{"formula": "Ca2Mn3O8", "sg": "C2/m", "case": "temperature: 300", "xc": "r2SCAN", "share of the heat-carrying phonons' scattering that is by four-phonon collisions at 300 K by the Boltzmann equation in r2SCAN [%]": 3.0, "free path beyond which half of the heat is carried at 300 K by the Boltzmann equation in r2SCAN [nm]": 60.8}